Calculated properties

At the r²SCAN level, Ba2Ir2Si2B (space group C2/m) shows an EFG V_zz (Ba) of 6.32 ×10²¹ V/m², a η of the EFG at Ba of 0.86, a Ba quadrupolar coupling magnitude of 36.1 MHz, a maximum barium nuclear quadrupole resonance (NQR) frequency of 20.1 MHz, an EFG V_zz (Si) of 3.64 ×10²¹ V/m² and a η of the EFG at Si of 0.40.